Calculations on KGePo3 in No. 2 with r2SCAN+rVV10 yield an energy above hull of 57 meV/atom, a cohesive energy of 2.79 eV/atom, a density of 6.53 g/cm³ and a formation energy with spin-orbit coupling of -0.278 eV/atom.
With r2SCAN+rVV10, we obtain for Sr5Sb2OS in No. 123 an energy above hull of 70 meV/atom, a cohesive energy of 4.28 eV/atom, a density of 4.44 g/cm³ and a formation energy with spin-orbit coupling of -1.918 eV/atom.
With r2SCAN+rVV10, we obtain for YCe2Rb3Te6 in No. 12 (at 300 kelvin) a median free path (heat carriers) of 17 nm, a median speed (heat carriers) of 1.5 km/s and a median lifetime (heat carriers) of 11 ps.
With PBEsol, we obtain for the point defect Se_Br in AgLaFr2Br6 in No. 225 (site fraction 1/18) a calculated widest gap near the Fermi level of 2.771 eV and a calculated gap between filled and empty levels of 0.000 eV.
With r2SCAN+rVV10, we obtain for Na3Sc3NpSe8 in R-3m a magnetic moment of 0.00 μB/atom.
With vdW-DF3-opt1, we obtain for WBaO4 in No. 141 a calculated smallest direct gap of 4.437 eV.
With r2SCAN, we obtain for Sn2Zr6C in No. 225 a shear modulus of 35.0 GPa, a Young's modulus of 95.8 GPa, a Poisson ratio of 0.37, a density of 7.17 g/cm³, a hydrostatic bulk modulus of 123 GPa and a universal anisotropy index of 5.8.
Calculations on Ba3Bi2FeO9 in P-3m1 (at 300 K) with r2SCAN+U yield a frequency below which heat is carried (50%) of 78 cm-1 and a frequency below which heat is carried (90%) of 266 cm-1.
With r2SCAN+U, we obtain for PuMgCa2O6 in No. 14 an energy above hull of 33 meV/atom and a density of 5.85 g/cm³.
Calculations on AlGa2In3P6 in No. 21 with PBEsol (remark: doubtful) yield a mean electronic relative permittivity of 10.54, a mean lattice thermal conductivity at 300 K of 33.25 W/(m K), a mean lattice thermal conductivity at 300 K with a single isotope of each element of 33.69 W/(m K) and a long-wavelength refractive index (mean over directions) of 3.247.
With HSE06, we obtain for PuRh3Na3S8 in No. 166 a calculated least direct gap of 1.72 eV.
With r2SCAN+rVV10 shifted to the HSE06 gap, we obtain for defect chalcopyrite Ga2ZnTe4 in No. 82 a refractive index at long wavelengths of 2.98, an electronic permittivity of 8.85, a refractive index at 589 nm of 3.50, a birefringence at long wavelengths of 0.001, a birefringence at 589 nm of 0.048 and an onset of direct absorption at 1 per μm of 2.08 eV.
Calculations on In2Te in No. 63 (ε_biax = +2% in the (100) plane) with vdW-DF-cx yield a volume of 31.5 Å³/atom.
Calculations on BaSiAs2 in No. 15 with r2SCAN+rVV10 shifted to the HSE06 gap yield a refractive index at 589 nm (along b) of 3.49, a refractive index at 589 nm (along a) of 3.49 and a refractive index at 589 nm (perpendicular to the ab plane) of 3.53.
Calculations on the (1 0 2) surface of V3BaO8 in No. 2 (outermost layer half a layer of O, subsurface O) with r2SCAN+U yield an outer atoms move out from slab middle (O) of 0.09 Å.
With r2SCAN+rVV10, we obtain for Rb2NpCl2F4 in C2/m a sizes of spin moments (with spin-orbit coupling, Np) of 2.41 μB and a net spin moment (with spin-orbit coupling) of 2.87 μB per formula unit.